DFT results

r2SCAN+U gives γ-LiV₂O₅ a mean net atomic charge of Li from Bader analysis of 0.92 e. r2SCAN predicts that Zr4MnN2 (Cmcm) has a mean net atomic charge of Zr from Bader analysis of 1.39 e, a mean net atomic charge of Mn from Bader analysis of -1.71 e and a mean net atomic charge of N from Bader analysis of -1.93 e. r2SCAN+rVV10 predicts that K₂LiLuSb₂ (Ibam, orthorhombic) has a mean net atomic charge of K from Bader analysis of 0.76 e, a mean net atomic charge of Li from Bader analysis of 0.87 e, a mean net atomic charge of Lu from Bader analysis of 1.55 e and a mean net atomic charge of Sb from Bader analysis of -1.97 e. r2SCAN+rVV10 gives La₇AuBr₁₂ (P1̄, triclinic) a mean net atomic charge of La from Bader analysis of 1.64 e, a mean net atomic charge of Au from Bader analysis of -2.52 e and a mean net atomic charge of Br from Bader analysis of -0.74 e. r2SCAN predicts that Sr₈Mg (I4/mmm, tetragonal) has a mean net atomic charge of Sr from Bader analysis of 0.26 e and a mean net atomic charge of Mg from Bader analysis of -2.09 e. r2SCAN predicts that Pt3Cu5 (Cmmm) has a mean net atomic charge of Pt from Bader analysis of -0.51 e and a mean net atomic charge of Cu from Bader analysis of 0.31 e. r2SCAN predicts that Hf₂ZrCo₃ (Cmmm, orthorhombic) has a mean net atomic charge of Hf from Bader analysis of 1.36 e, a mean net atomic charge of Zr from Bader analysis of 1.38 e and a mean net atomic charge of Co from Bader analysis of -1.37 e. r2SCAN predicts that Sc₃Pt₄Zn₄ (Immm, orthorhombic) has a mean net atomic charge of Sc from Bader analysis of 1.70 e, a mean net atomic charge of Pt from Bader analysis of -1.56 e and a mean net atomic charge of Zn from Bader analysis of 0.28 e. r2SCAN+rVV10 predicts that CoV₂S₆ (C2/m, monoclinic) has a mean net atomic charge of Co from Bader analysis of 0.65 e, a mean net atomic charge of V from Bader analysis of 1.56 e and a mean net atomic charge of S from Bader analysis of -0.63 e. r2SCAN predicts that Sc₃CoAu (Fmmm, orthorhombic) has a mean net atomic charge of Sc from Bader analysis of 1.41 e, a mean net atomic charge of Co from Bader analysis of -2.34 e and a mean net atomic charge of Au from Bader analysis of -1.90 e. r2SCAN+rVV10 gives BaSb₂S₄ (Cc, monoclinic) a mean net atomic charge of Ba from Bader analysis of 1.52 e, a mean net atomic charge of Sb from Bader analysis of 1.26 e and a mean net atomic charge of S from Bader analysis of -1.01 e. r2SCAN predicts that CsCl-type ZrPd has a mean net atomic charge of Zr from Bader analysis of 1.54 e and a mean net atomic charge of Pd from Bader analysis of -1.54 e. r2SCAN gives Mn₃Si (Pmm2, orthorhombic) a mean net atomic charge of Mn from Bader analysis of 0.21 e and a mean net atomic charge of Si from Bader analysis of -0.63 e. r2SCAN predicts that Eu₂Sc₂Ge₂O (I4/mmm, tetragonal) has a mean net atomic charge of Eu from Bader analysis of 1.27 e, a mean net atomic charge of Sc from Bader analysis of 1.58 e, a mean net atomic charge of Ge from Bader analysis of -2.11 e and a mean net atomic charge of O from Bader analysis of -1.49 e. r2SCAN gives HfPd₆Bi (P4/mmm, tetragonal) a mean net atomic charge of Hf from Bader analysis of 1.87 e, a mean net atomic charge of Pd from Bader analysis of -0.41 e and a mean net atomic charge of Bi from Bader analysis of 0.58 e. r2SCAN+U gives CoPO₄ (Pca2₁, orthorhombic) a mean net atomic charge of Co from Bader analysis of 1.79 e, a mean net atomic charge of P from Bader analysis of 3.89 e and a mean net atomic charge of O from Bader analysis of -1.42 e.